SbN₂F₅ [Immm] was studied in HSE06+D3 (remark: doubtful: two programs disagree under rev-vdW-DF2), where its unit cell volume (16 atoms) equals 280.4 Å³.
YCu₂Ga₃ [C2/m] was studied in r2SCAN+rVV10, where its cell volume V (Z = 6) equals 589.3 Å³.
Within GGA-PBEsol, InGa₃As₄ [Cm] is found to have a cell volume V of 387.9 Å³ and a number of formula units Z of 2.
Within GGA-PBEsol, Li2MgCl4 [Cmmm] is found to have a volume of the unit cell of 267.1 Å³ and a number of atoms in the cell of 14.
Within vdW-DF-cx, B2 NiAl is found to have a volume of the unit cell of 23.64 Å³ and a number of formula units Z of 1.
Within r²SCAN, Ba₂ZnIn₄Ga₃ [P4̄m2] is found to have a conventional cell volume (10 atoms) of 260.3 Å³.
Within GGA-PBE, La₂CrC₄ [Ibam] is found to have a volume of the conventional unit cell (28 atoms) of 431.2 Å³ and a volume per atom of 15.40 Å³.
Within r²SCAN, Zr₂Ti [P6̄2m] is found to have a cell volume V (Z = 2) of 128.8 Å³.